r²SCAN+rVV10 run on cubic rubidium tin bromide finished: cell volume V (5 atoms) = 190.6 Å³
BLYP run on MoNi2Ga (P4/mmm) finished: cell volume V = 53.34 Å³, number of formula units Z = 1
r²SCAN run on YSc₂In₃N₆ (I4mm, tetragonal) finished: cell volume V = 604.6 Å³, number of atoms in the cell = 48
GGA-PBEsol run on NaSnS₂ (P4/mmm, tetragonal) finished: cell volume V = 82.49 Å³, number of formula units Z = 1, volume per atom = 20.62 Å³
r²SCAN run on Sm₃PbN (Pm3̄m, cubic) finished: cell volume V (5 atoms) = 120.6 Å³
r²SCAN+rVV10 run on KTlIn2Te4 (I422) finished: cell volume V = 529.6 Å³, number of formula units Z = 2
RPBE run on PbHgS₂ (P4̄m2, tetragonal) finished: cell volume V (4 atoms) = 131.2 Å³, volume per atom = 32.81 Å³
SevenNet-l3i5 (machine-learned potential) run on Cu2Ag6In (Immm) finished: cell volume V = 309.3 Å³, number of atoms in the cell = 18